First-principles data

Q: What does DFT-r2SCAN give for In2Cu2Se3S in C2?
A: The volume of the unit cell is 378.9 Å³ and the number of formula units Z is 2.

Q: What does DFT-r2SCAN give for ScNi4Ag3O12 in Im-3?
A: The volume of the unit cell is 388.0 Å³ and the number of formula units Z is 2.